RbReO4 in I41/a; DFT (r2SCAN); field gradient Vzz (Rb): -1.58 ×10²¹ V/m²; field gradient's asymmetry (Rb): 0.00; quadrupole coupling size (Rb): 5.11 MHz; highest NQR line (Rb): 2.56 MHz; field gradient Vzz (Re): 2.76 ×10²¹ V/m²; field gradient's asymmetry (Re): 0.00
tetragonal Ag3CuPd4 in I4/mmm; DFT (r2SCAN); field gradient Vzz (Pd): -1.63 ×10²¹ V/m²; field gradient's asymmetry (Pd): 0.57; quadrupole coupling size (Pd): 26.0 MHz; highest NQR line (Pd): 7.38 MHz; field gradient Vzz (Cu): -1.08 ×10²¹ V/m²; field gradient's asymmetry (Cu): 0.00
tetragonal CoCaP in P4/nmm; r²SCAN+rVV10; field gradient Vzz (Ca): -0.99 ×10²¹ V/m²; field gradient's asymmetry (Ca): 0.00; quadrupole coupling size (Ca): 0.982 MHz; highest NQR line (Ca): 0.210 MHz; field gradient Vzz (Co): -1.57 ×10²¹ V/m²; field gradient's asymmetry (Co): 0.00
monoclinic TiCoLiSe3 in P21/m; DFT (r2SCAN); field gradient Vzz (Li): 0.125 ×10²¹ V/m²; field gradient's asymmetry (Li): 0.18; quadrupole coupling size (Li): 0.121 MHz; highest NQR line (Li): 0.061 MHz; field gradient Vzz (Co): 3.81 ×10²¹ V/m²; field gradient's asymmetry (Co): 0.21